Calculated properties

When Sc2TiVO6 (space group R3) is calculated with r2SCAN+rVV10 (remark: not the ground state), the cell volume V (hexagonal axes, Z = 3) is 326.5 Å³.
When Ag5BiS4Cl2 (space group Amm2, No. 38) is calculated with MACE-MPA-0 (machine-learned potential), the cell volume V is 598.5 Å³, the number of formula units Z is 2 and the volume per atom is 24.94 Å³.
When Cs2CuO2 (space group Immm) is calculated with r2SCAN+rVV10, the cell volume V (Z = 2) is 192.8 Å³ and the volume per atom is 19.28 Å³.
We ran PET-MAD-S 1.6 (machine-learned potential) on Nb4Co3Ir (space group I4/mmm, No. 139) and found that its cell volume V is 230.8 Å³, its number of formula units Z is 2 and its volume per atom is 14.42 Å³.